[DFT (PBEsol)] MoTc₂Si [Fm-3m, #225]: phonon-limited resistivity along the most conductive direction at room temperature = 30.87 μΩ-cm, resistivity anisotropy ρ_max/ρ_min = 1.00, electron-phonon resistivity at 77 K in the Ziman approximation = 4.58 μΩ-cm, phonon-limited temperature coefficient of resistivity α (300 K) = 0.37 % per K, Drude scattering time τ at room temperature = 7.3 fs, Drude plasma frequency ωp from PBEsol = 4.65 eV